Calculated properties

[r²SCAN] CaMg14Sn (Amm2): calculated E_g^SOC = 0.00 eV
[HSE] Ag0.75Cu0.25InSe2 (#122), random mixed crystal: calculated E_g^SOC = 0.82 eV, calculated bandgap bowing coefficient b = 0.15 eV
[r2SCAN+rVV10] NpCsSe3 (#221): calculated E_g^SOC = 0.00 eV
[r²SCAN] Mg2Pd8Pt3 (P-1): calculated E_g^SOC = 0.00 eV
[r²SCAN] InZnIr2Co2Zr2 (#115): calculated E_g^SOC = 0.00 eV
[r2SCAN+rVV10] Bi5Pt (#8): calculated E_g^SOC = 0.00 eV
[HSE] InTl3Se2 (#12): calculated E_g^SOC = 0.00 eV
[r²SCAN] Ac2Ag2In (Cmmm): calculated E_g^SOC = 0.00 eV
[r²SCAN] GaCuIr (#187): calculated E_g^SOC = 0.00 eV
[HSEsol] Mg8Cu3SbO12 (#162): calculated E_g^SOC = 2.79 eV, crystallographic density D_x = 4.12 g cm⁻³, signed distance to the hull of all other phases (positive above) = 37 meV per atom
[r²SCAN] CrTaSi (#62): calculated E_g^SOC = 0.00 eV
[HSE] TlNa7Cl8 (#225): calculated E_g^SOC = 4.82 eV
[HSE] AuSb2P (Cm): calculated E_g^SOC = 0.00 eV
[r²SCAN] Zn6AuPt5 (#65): calculated E_g^SOC = 0.00 eV
[r²SCAN] Sn3Co2 (#194): calculated E_g^SOC = 0.00 eV
[r²SCAN] ZnPt4Mn3 (#47): calculated E_g^SOC = 0.00 eV